First-principles data

Q: What does r2SCAN meta-GGA give for KNaReH9 (space group Pnma)?
A: The unit cell volume is 494.9 Å³ and the number of atoms in the cell is 48.

Task: estimate the BEEF-vdW result for CaLaY2Te4 (space group P2/m).
Answer: unit cell volume (Z = 1) 253.6 Å³

Task: estimate the r2SCAN meta-GGA result for Mn3FeRh4PdHg3 (space group Pmm2).
Answer: unit cell volume 195.8 Å³ and number of atoms in the cell 12

Q: What does DFT (PBEsol) give for TiMoN (space group Imma)?
A: The unit cell volume is 141.5 Å³ and the number of atoms in the cell is 12.

Task: estimate the r2SCAN meta-GGA result for Y2MnGe2 (space group C2/m).
Answer: unit cell volume (20 atoms) 421.8 Å³ and volume per atom 21.09 Å³

Task: estimate the r2SCAN+rVV10 result for SrSnAs (space group P4/nmm).
Answer: unit cell volume (Z = 2) 178.6 Å³

Q: What does r2SCAN meta-GGA give for Dy3Ga2 (space group I4/mcm)?
A: The unit cell volume is 1984 Å³ and the number of formula units Z is 16.

Task: estimate the M06-SX result for chalcopyrite AgInS2 (space group I-42d).
Answer: unit cell volume (16 atoms) 393.8 Å³ and volume per atom 24.61 Å³